At the r²SCAN level, La2CuSn (space group P21/m) shows a molecular-field ordering temperature of 245 K and an energy span of the magnon dispersion of 402 meV.
According to r²SCAN, IrSnO<sub>4</sub> (space group Cmmm) has a molecular-field ordering temperature of 246 K, a Curie–Weiss temperature of 191 K and an energy span of the magnon dispersion of 336 meV.
At the r²SCAN level, Ba2FeS3 (space group Pnma) shows a molecular-field ordering temperature of 149 K and a Curie–Weiss temperature of -173 K.
At the r²SCAN level, Fe<sub>2</sub>TlS<sub>3</sub> (space group P2<sub>1</sub>/m) shows a molecular-field ordering temperature of 1920 K, a Curie–Weiss temperature of -1590 K, an energy span of the magnon dispersion of 287 meV and a speed of the fastest magnons of 97 km s⁻¹.